DFT results

At the SCAN+rVV10 level, SnGeSSe [#160] (external pressure of 0.5 GPa) shows a computed energy gap of 0.3 eV.